Crystal	Symmetry	Case	Method	WF [eV]
tetragonal Ti5GeSb2	I4/mcm	(101) face, t_film = 4.6 Å	DFT-r2SCAN	4.26
tetragonal Al2Zn2La	I4/mmm	(001) face, Zn termination above 2 Al	DFT-r2SCAN	4.10
orthorhombic Ir3Zr2Hf	Immm	(114) face	DFT-r2SCAN	4.05
orthorhombic Ni3Hf	Pmmn	(100) face, nonmagnetic calculation	r²SCAN+rVV10	4.67
orthorhombic Ni2PrCaO6	Pmn21	(010) face	DFT-r2SCAN	6.28
V8Mo4Cr	C2/m	(100) surface, 8.5 Å film	DFT-r2SCAN	3.87
tetragonal Mo5W2V	I4/mmm	(100) face, VW2Mo termination above 4 Mo	DFT-r2SCAN	3.91
PdAgSn2	-	(11-20) film, about 10 Å thick, with Bi for the outermost Sn	optB88-vdW	4.49